When Zn3FeZr2 (P6_3/mmc) is calculated with DFT-PBEsol, the volume of the unit cell is 184.6 Å³ and the number of atoms in the cell is 12.
When WSnSe4 (Imma) is calculated with DFT-r2SCAN, the volume of the unit cell is 629.8 Å³, the number of atoms in the cell is 24 and the volume per atom is 26.24 Å³.
When MgPd2Hf (P6_3/mmc) is calculated with DFT-PBEsol, the volume of the unit cell is 138.5 Å³, the number of formula units Z is 2 and the volume per atom is 17.31 Å³.
We ran DFT-r2SCAN on InNaTe2 (I-42d) and found that its volume of the unit cell is 612.6 Å³ and its number of formula units Z is 4.
When MnLiO2 (Cm) is calculated with r2SCAN+U, the volume of the unit cell (Z = 2) is 80.16 Å³.
When SnMn2Sr2O8 (C2/m) is calculated with r2SCAN+U, the volume of the unit cell is 347.6 Å³, the number of atoms in the cell is 26 and the volume per atom is 13.37 Å³.
When CaNiO2 (P4/mmm) is calculated with rigid-ion Morse (force field) (remark: doubtful: it relaxed to a cell whose proportions differ from the given one's by over 8%), the volume of the unit cell is 48.51 Å³ and the number of formula units Z is 1.
When Rh4Nb3Sb4 (P-43m) is calculated with DFT-r2SCAN, the volume of the unit cell is 233.0 Å³ and the number of atoms in the cell is 11.